{"compound": "trigonal TaWSe₂Te₂", "space_group": "P3m1", "method": "rVV10", "unit-cell volume (6 atoms) [Å³]": 148.2}
{"compound": "cubic ScCd₂", "space_group": "Fd-3m", "method": "LDA", "volume of the unit cell (Z = 8) [Å³]": 495.3, "volume per atom [Å³]": 20.64}
{"compound": "InI", "space_group": "Cmcm", "method": "PET-OMAD-S (machine-learned potential)", "conventional cell volume (8 atoms) [Å³]": 275.9}
{"compound": "Rb2Li2GeO4", "space_group": "P-1", "method": "r²SCAN", "cell volume (18 atoms) [Å³]": 269.3}
{"compound": "tetragonal LiO₄I", "space_group": "I4₁/a", "method": "GGA-PBE", "volume of the conventional unit cell [Å³]": 358.7, "number of atoms in the cell": 24}
{"compound": "tetragonal Mg₂PdBi", "space_group": "P4/mmm", "method": "r²SCAN+SOC", "unit cell volume [Å³]": 84.56, "number of atoms in the cell": 4, "volume per atom [Å³]": 21.14}
{"compound": "monoclinic CuInW₂O₈", "space_group": "C2/c", "method": "GGA-PBEsol", "volume of the conventional unit cell (Z = 4) [Å³]": 550.2}
{"compound": "La2MnReIn10", "space_group": "I4/mmm", "method": "SevenNet-0 (machine-learned potential)", "volume of the conventional unit cell [Å³]": 695.1, "number of formula units Z": 2}